Computed values

HfZrB4 in P6/mmm, 1 + 1 superlattice by PET-OMat-S (machine-learned potential) => bulk modulus 233 GPa
MgAg2SiS4 in Pmn21 by DFT (PBEsol) => bulk modulus 63 GPa
Ca5Zn2Bi in I4/mcm by DFT (r2SCAN) => bulk modulus 31 GPa
LaCu4Au in F-43m by DFT (r2SCAN) => bulk modulus 114 GPa
ThSiS in I4/mmm by DFT (r2SCAN) => bulk modulus 108 GPa
Ti2TaCu6 in P6/mmm by EAM (force field) => bulk modulus 120 GPa
Sc3Ru3GeAs2 in P-62m by DFT (r2SCAN) => bulk modulus 166 GPa
Ca4CoHf5Ti5TaO28 in P1 by r2SCAN+rVV10 => bulk modulus 192 GPa
CaMnNiAs2 in I-4m2 by DFT (r2SCAN) => bulk modulus 58 GPa
HfCuZnSn in Pmmm by DFT (r2SCAN) => bulk modulus 118 GPa
indium β-alumina (InAl11O17) by DFT (r2SCAN) => bulk modulus 170 GPa
Bi6Ti3MoO18 in P1 by DFT (r2SCAN) => bulk modulus 72 GPa
BaGaSb3 in Cc by r2SCAN+rVV10 => bulk modulus 32 GPa
Cs2Ca2BiSb in Pmma by r2SCAN+rVV10 => bulk modulus 19 GPa
Mg5ZnS4Te2 in P3m1 by DFT (PBEsol) => bulk modulus 50 GPa
Y2Ag3SbSe6 in C2/m by DFT (r2SCAN) => bulk modulus 62 GPa
MnFeCo2Al4 in R-3m by DFT (r2SCAN) => bulk modulus 150 GPa
HfSeH2 in I4mm by DFT (PBEsol) => bulk modulus 97 GPa
CH10AlFN2O6P2 in Cmcm by r2SCAN+rVV10 => bulk modulus 38 GPa
Nd2NiSb4 in P-4m2 by r2SCAN+rVV10 => bulk modulus 75 GPa
Mn2RhPt9 in P4/mmm by DFT (r2SCAN) => bulk modulus 237 GPa
AlSb2Se2Cl4 in P-1 by r2SCAN+rVV10 => bulk modulus 14 GPa
Ta5WC6 in C2/m by MACE-MPA-0 (machine-learned potential) => bulk modulus 388 GPa
lacunar spinel GaTi4S8 by DFT (r2SCAN) => bulk modulus 70 GPa
Ca2YAg2 in P4/mbm by DFT (r2SCAN) => bulk modulus 43 GPa
In3Te2Se2 in C2/m by r2SCAN+rVV10 => bulk modulus 46 GPa
Sr2Mg5Si3 in P4mm by DFT (r2SCAN) => bulk modulus 48 GPa
Mg2PdSi2 in C2/m by DFT (r2SCAN) => bulk modulus 94 GPa
NiCo4VS8 in R3m by DFT (r2SCAN) => bulk modulus 123 GPa
Cs2SiCl6 in Fm-3m by DFT (PBEsol) => bulk modulus 12 GPa
Sc3Tl in Pm-3m by DFT (PBEsol) => bulk modulus 66 GPa
SrRuF6 in C2 by DFT (r2SCAN) => bulk modulus 42 GPa